HSE06 gives GeNiTi half-Heusler a unit cell volume of 176.0 Å³ and a number of formula units Z of 4.
GGA-PBE gives P2SnU (P4/nmm, #129) a volume of the conventional unit cell of 179.3 Å³ and a number of atoms in the cell of 8.
GGA-PBE predicts that SrPbTi2O6 (P4mm) has a unit cell volume (Z = 1) of 128.5 Å³.
HSEsol gives CsCl-type AlRu a unit cell volume of 25.82 Å³ and a number of formula units Z of 1.